r2SCAN predicts that Al3Cu4 [I4/mmm] (+1% uniaxial strain along [001]) has a mean lateral strain ε_lat of -0.400 %.